Computed values

We ran r2SCAN+D3(BJ) on Rb2CdF4 (I4/mmm, #139) and found that its computed bandgap energy is 4.55 eV.
We ran HSE06 hybrid DFT on AgV2Cl8 (C2/m, #12) and found that its computed bandgap energy is 0.00 eV.